{"formula": "Ag2SiSe3", "sg": "Cmc2_1, orthorhombic", "xc": "GGA-PBEsol", "frequency of the lowest Γ-point optical mode (negative values denote imaginary frequencies) [cm^-1]": 23.34}